According to r²SCAN+rVV10, UAuBaTe₃ (Cmcm) has a μ_0M_s of 0.18 T and a spin polarization at the Fermi level of 100 %.
At the r2SCAN level, Sc₂YAs₃ (Immm) shows a volume of 22 Å3/atom.
At the r2SCAN level, Cr₄AlAuS₈ (F-43m) shows a molecular-field ordering temperature of 246 K, a Curie–Weiss θ of 210 K, a magnon bandwidth of 59 meV and a largest spin-wave velocity of 2.4 km s⁻¹.
According to PBEsol, Zr6Ga2P (P-62m) has a volume of 19 Å3/atom.
At the r²SCAN+rVV10 level, tetragonal CdAs₂(110)/trigonal SiO₂(10-10) shows a shortest nearest-neighbour distance across the interface of 1.80 Å.
At the r²SCAN+rVV10 level, rhombohedral AgScO₂(0001)/rhombohedral MoS₂(0001) shows a work of separation (WoS) of 1.04 J/m², a shortest nearest-neighbour distance across the interface of 2.32 Å and a dipole-induced potential shift at the interface of -0.69 eV.
According to r2SCAN, Sc₃O₃Se (R-3) has an E_above_hull of 103 meV per atom, a cohesion energy of 6.48 eV/atom and a ρ of 4.17 g/cm³.
According to r²SCAN with HSE06 band edges, Dy on Pt's site in ZnPtF6 (R-3) (remark: further charges may be stable; 4f levels left out) has a (-/0) defect level above the top of the valence band of 1.44 eV and a (-/0) defect level below the bottom of the conduction band of 2.92 eV.